compound; space group; theory; result
Bi2Sn8As3P; Pm; DFT (PBEsol); volume of the conventional unit cell (14 atoms) 365.8 Å³
Ga5SrSi; P4/mmm; r2SCAN meta-GGA; "unit-cell volume 158.3 Å³; number of atoms in the cell 7"
La2YSn; P4/mmm; DFT (PBEsol); "cell volume V 116.1 Å³; number of atoms in the cell 4"
RaMn2Sb2; I4/mmm; r2SCAN meta-GGA; unit cell volume (10 atoms) 293.1 Å³
AgPd2Sc; P4/mmm; r2SCAN meta-GGA; cell volume V (4 atoms) 64.96 Å³
TaW6; C2/m; GFN1-xTB (tight binding); "volume of the unit cell 234.5 Å³; number of atoms in the cell 14"
BiZnRb; P-6m2; r2SCAN meta-GGA; conventional cell volume (3 atoms) 108.9 Å³
AuInSb2; P-4m2; DFT-LDA; "unit cell volume 124.1 Å³; number of formula units Z 1"
Rb2CoPdCl6; Fm-3m; r2SCAN+U+rVV10; "volume of the conventional unit cell 957.2 Å³; number of formula units Z 4"
C3H20N4Se10; Fmm2; r2SCAN+rVV10; "cell volume (148 atoms) 2270 Å³; volume per atom 15.34 Å³"
cubic perovskite TiSrO3; -; DFT (PBEsol); "volume of the unit cell 59.31 Å³; number of atoms in the cell 5; volume per atom 11.86 Å³"
Ag; R-3m; HSE06 hybrid DFT; volume of the unit cell (hexagonal axes, 9 atoms) 159.5 Å³